DFT results

According to DFT (r2SCAN), La2VN3 (space group C2/c) has a mean Bader basin volume (La) of 19.6 Å³, a mean Bader basin volume (V) of 9.3 Å³ and a mean Bader basin volume (N) of 14.3 Å³. According to r2SCAN+rVV10, Ba4P (space group Fdd2, no. 43) has a field gradient Vzz (P) of -0.72 ×10²¹ V/m² and a field gradient's asymmetry (P) of 0.45.